First-principles data

## Na₃SiSe₄ (space group No. 14), S_Se center, 4e site at (0.34, 0.23, 0.44), most favorable growth conditions for the defect
r²SCAN+rVV10 with HSE06 band edges results
remark: further charges may be stable
charge-state 0 formation energy (EF at the VB maximum): 0.05 eV

## Zn₃BeO₄ (space group No. 31)
r²SCAN results
average on-site IFC (Zn): 185 N/m
average on-site IFC (Be): 226 N/m
average on-site IFC (O): 232 N/m

## Y₁₂Cu₆Ga (space group No. 204)
r²SCAN results
ΔEf: -0.22 eV/atom

## CuAu6Zn5 (space group Cmmm)
r²SCAN results
calculated band gap including spin-orbit coupling: 0.00 eV

## Cr₃Ga (space group No. 223)
r²SCAN results
bulk elastic modulus: 92 GPa

## junction between KNb0.5Ta0.5O3 and Na0.5Ag0.5Nb0.5Sb0.5O3, (001) orientation, at the in-plane lattice constant of KNb0.5Ta0.5O3
a dielectric-dependent hybrid + spin-orbit coupling results
valence band step from the second layer to the first layer: -0.380 eV
calculated bandgap of the first layer: 3.288 eV
calculated bandgap of the second layer: 3.308 eV

## Ca6Bi2AsP (space group P21/c)
r²SCAN+rVV10 results
elastic tensor component C46: 0.5 GPa

## I-42d CuGaS2(110) on P42/nmc ZrO2(001), fit 2
r²SCAN+rVV10 results
ideal work of separation (W_sep): 0.974 J/m²
minimum interfacial distance: 1.88 Å
interfacial dipole: 0.306 eV